DFT results

formula	symmetry	functional	remark	result
WIr2Co	Ama2	HSE	doubtful	unit cell volume 220.0 Å³; number of formula units Z 4
KYIn2Br6	R3	r²SCAN+rVV10	-	cell volume V (hexagonal axes) 1074 Å³; number of formula units Z 3
Ba1 Ca1 O6 Sc1 Ti1	F4̄3m, #216	HSE	-	unit cell volume 517.2 Å³; number of formula units Z 4
intermetallic Fe₂CoNiAl₄	P4/mmm, #123	r²SCAN	-	unit cell volume (Z = 1) 91.35 Å³; volume per atom 11.42 Å³
Sc1 Se3 Si1	R3̄, #148	rev-vdW-DF2	-	volume of the conventional unit cell (hexagonal axes, 30 atoms) 727.9 Å³; volume per atom 24.26 Å³
HfMo2	Fd-3m	GGA-PBE	-	conventional cell volume 434.9 Å³; number of atoms in the cell 24; volume per atom 18.12 Å³
silver bismuth fluoride AgBiF₄	Cmmm, #65	DFT-LDA	-	unit cell volume 200.1 Å³; number of atoms in the cell 12
ordered SnS₁.₂₅Te₀.₇₅	Pm, #6	PBE+D3(BJ)	-	unit-cell volume 308.1 Å³; number of atoms in the cell 12; volume per atom 25.68 Å³